First-principles data

[DFT (LDA)] CrMnY4Mg2B2 in I4/mmm, tetragonal (remark: another spin order may be lower): total spin moment per formula unit = 4.42 μB
[DFT (r2SCAN)] Np3CdRb2O12 in C2/c, monoclinic: total spin moment per formula unit = 1.00 μB
[r²SCAN+rVV10] Yb(IO3)3·2H2O in P-1, triclinic: total spin moment per formula unit = 1.00 μB
[DFT-PBEsol] PbCuAc in P63/mmc, hexagonal: total spin moment per formula unit = 0.00 μB
[r²SCAN+rVV10] ZnIn2Se4 in I-4: total spin moment per formula unit = 0.00 μB
[DFT (r2SCAN)] Sn4Sr in Cmcm, orthorhombic: total spin moment per formula unit = 0.00 μB
[HSEsol] Zn16Mg16Te31S in Cmm2, orthorhombic: total spin moment per formula unit = 0.00 μB
[hybrid DFT (HSE06)] ScCsS2 in C2/c, monoclinic: total spin moment per formula unit = 0.00 μB
[r²SCAN+rVV10] BeB2O4 in C2/c, monoclinic: total spin moment per formula unit = 0.00 μB
[r²SCAN+rVV10] CrGaTe3 in P21/m, monoclinic: total spin moment per formula unit = 0.00 μB
[DFT (r2SCAN)] TiZr5N2 in C2, monoclinic: total spin moment per formula unit = 0.00 μB
[DFT (r2SCAN)] CrPt8 in I4/mmm: total spin moment per formula unit = 2.28 μB
[PBE+U] CrV2O3F6 in Cc, monoclinic (remark: another spin order may be lower): total spin moment per formula unit = 4.00 μB
[DFT (r2SCAN)] V16ScLu15O64 in I-4m2, tetragonal: total spin moment per formula unit = 0.00 μB
[DFT (r2SCAN)] Tl9Te7 in C2/m, monoclinic: total spin moment per formula unit = 0.00 μB
[r²SCAN+rVV10] AsO2 in C2/c, monoclinic: total spin moment per formula unit = 0.00 μB